Simulation summary

Within r²SCAN, monoclinic Y3AgAl3 (C2/m, No. 12) is found to have a μ_0M_s of 0.041 T and a DOS spin polarization at EF of 14 %. rhombohedral BaScAl2O6 (R-3, No. 148) was studied in OFR2, where its D(E) averaged from about 0.2 eV below to about 0.2 eV above EF equals 0.916 states/eV per atom. TiNbV2N4 (P4/mmm) (+2% biaxial strain in the (110) plane) was studied in LAK, where its D(E) averaged from about 0.2 eV below to about 0.2 eV above EF equals 0.697 states/eV per atom. Within r²SCAN, orthorhombic Ti4AsN2 (Cmcm, No. 63) is found to have a plasma frequency of 2.91 eV, a r.m.s. Fermi speed of 2.97 ×10⁵ m/s, a resistivity–mean free path product (ρλ) of 19.2 ×10⁻¹⁶ Ω m², a minimum plasma frequency of 1.91 eV, a plasma frequency along the direction where it is highest of 3.51 eV and a best-axis ρλ of 13.0 ×10⁻¹⁶ Ω m². Within r²SCAN, melt-quenched amorphous Al0.62Si0.31Ta0.07O1.72 (remark: a learned potential made the glass) is found to have a calculated band gap including tail states of 4.357 eV. Within r2SCAN+rVV10, monoclinic C6H8I4N4Pb (C2/c, No. 15) is found to have a me* of 6.50 m_0. In the lab, unstrained C (diamond, Fd-3m) shows a band gap of 5.5 eV (298 K). cubic carbon (Fd-3m, No. 227) ((110) plane strained biaxially by +1.5%) was studied in TASK, where its calculated Eg equals 4.1 eV. Within r2SCAN+rVV10, rhombohedral Ba3LaInS6 (R-3c, No. 167) (evaluated at temperature T = 600 K) is found to have a Λ_median of heat-carrying phonons of 16 nm, a median vg of heat-carrying phonons of 2.3 km/s and a median τph (heat carriers) of 5.9 ps. Within r²SCAN, rhombohedral sodium cyanate (R3m, No. 160) is found to have a magnetic moment of 0.0 μB per atom. Within r²SCAN, SrMgNiGa (R3m) is found to have a plasma frequency of 4.40 eV, a r.m.s. Fermi speed of 5.81 ×10⁵ m/s, a resistivity–mean free path product (ρλ) of 16.0 ×10⁻¹⁶ Ω m², a minimum plasma frequency of 2.02 eV, a plasma frequency along the direction where it is highest of 5.20 eV and a best-axis ρλ of 12.0 ×10⁻¹⁶ Ω m². Ca2PbHfO6 (P21/c) was studied in GGA-PBEsol, where its bulk modulus K equals 145 GPa. Sc3Zr3MnTe2 (P-62m) was studied in r²SCAN, where its magnitude of the Mn spin magnetic moment with spin-orbit coupling equals 2.90 μ_B and its net spin magnetic moment including spin–orbit interaction equals 3.08 μB per formula unit. Within HSE, RhCo3Al4 (P4/mmm) is found to have a bulk modulus K of 207 GPa. The (001) facet of tetragonal TiRh4Zn2Al (P4/mmm, No. 123) (top layer 2 Rh, then TiZn) was studied in r²SCAN, where its WF equals 4.2 eV. Within r²SCAN, amorphous Ge0.7Hf0.3O1.71N0.19 on InP (remark: a learned potential made the glass; this method failed its lab check) is found to have an insulator density of 5.287 g/cc and a gate dielectric optical permittivity ε_opt of 3.266. Within r²SCAN, a disordered solid solution of Pd0.5Rh0.5Si (Pnma, No. 62) is found to have a ΔH_mix of -27.2 meV/atom, an Ω (regular solution model) of -0.218 eV per shared site, a theoretical density of 7.74 g/cc and a unit-cell volume increase over the Vegard value of 0.1 %. Within GGA-PBEsol, orthorhombic Si7C (Pmm2, No. 25) is found to have a V/N of 17 Å³ per atom. Within r²SCAN, Hf7B6C3 (Cmmm) is found to have an average volume of hafnium atoms by Bader partitioning of 11.9 Å3, an average volume of boron atoms by Bader partitioning of 10.2 Å3 and an average volume of carbon atoms by Bader partitioning of 14.1 Å3. Within a hydrogen-like model (on r2SCAN+rVV10's band mass), N on Se's site in Ag2CdSiSe3S (Cm) (remark: a hydrogen-like estimate) is found to have an acceptor energy level EA measured from the top of the valence band of 0.11 eV and a depth of the deepest CTL from the closest band edge of 0.11 eV. Within r²SCAN, monoclinic ordered YAgSe0.5S1.5 (Cm, No. 8) is found to have an elastic constant C11 of 126 GPa, an elastic constant C12 of 35.3 GPa, an elastic constant C13 of 50.7 GPa, an elastic constant C22 of 127 GPa, an elastic constant C23 of 46.5 GPa and an elastic constant C33 of 95.7 GPa. The magnesium-aluminum pair (Mg_Hf–Al_Hf) in m-hafnium(IV) oxide was studied in HSE (remark: shallow levels aren't counted), where its lowest charge at which the defect is stable equals -3 e. Within LDA, tetragonal ordered In0.2Al0.8P0.6As0.4 (I-4m2, No. 119) is found to have a ΔHf of -0.5 eV per atom. tetragonal Pd6NiAg (P4/mmm, No. 123) (+1% [001] uniaxial strain) was studied in GGA-PBEsol, where its calculated Eg equals 0.0 eV. Within r²SCAN, a neutral silicon-site vacancy (4-fold site) in tetragonal La2Ni4GaSi3 (P-4m2, No. 115) (cell size N_atoms = 30) is found to have a D(E) averaged from about 0.4 eV below to about 0.4 eV above EF of 0.736 states/eV per atom. Within derived from HSE06, and from the study of self-trapping (r2SCAN+rVV10, with the carrier's self-interaction removed), with any spin-orbit correction, monoclinic dinitrogen tetraoxide (P21/c, No. 14) is found to have a calculated bandgap with any SOC correction, minus the depth of the hole polaron level of 2.28 eV. Within r2SCAN+rVV10, trigonal Pa3TeI7 (P3m1, No. 156) is found to have a mean energy of the filled tellurium 5p states measured from the valence band edge of -2.27 eV, a 5p orbital population per I atom (occupied states) of 5.1 and a mean energy of the filled iodine 5p states measured from the valence band edge of -3.66 eV. Within r²SCAN, trigonal CaMg2(PO4)2 (P-3, No. 147) is found to have an E_above_hull of 26 meV/atom, a cohesive energy of 5.62 eV per atom and a theoretical density of 2.66 g/cc. In the lab, K2ZrO3 (Pnma) shows a density of 3.3 g/cm³ (single crystal, X-ray density, X-ray diffraction). Within r²SCAN, orthorhombic potassium metazirconate (Pnma, No. 62) is found to have a theoretical density of 3.38 g/cc, a decomposition energy ΔEd (compound minus competing phases) of -27 meV/atom and a cohesive energy of 5.34 eV per atom. Zn2Sn2As3N (C2) was studied in r²SCAN, where its V/N equals 22 Å³ per atom. Within r²SCAN, the (001) facet of monoclinic Y2Ti3Si4 (P21/c, No. 14) (top layer half a layer of Ti, then Y) is found to have an outward shift δz of outer Ti atoms with respect to mid-slab of -0.21 Å. Within r2SCAN with HSE06 band edges, a molybdenum dopant on a tantalum site in monoclinic rubidium tantalate (4i site, fractional coordinates 0.26, 0, 0.7, growth regime where this defect forms most readily) is found to have a formation energy at the VBM for charge state +1 of -2.59 eV and a formation energy at the VBM for charge state -1 of 4.83 eV. Within PET-OMat-S (machine-learned potential), rhombohedral ordered GaP0.2As0.2Sb0.6 (R3m, No. 160) is found to have a Hill-averaged shear modulus GH of 30.94 GPa, a Young's modulus (Voigt–Reuss–Hill average) of 77.14 GPa, a stiffness matrix element C11 of 96.24 GPa, a stiffness matrix element C12 of 31.21 GPa, a stiffness matrix element C13 of 23.75 GPa and a stiffness matrix element C33 of 107.1 GPa.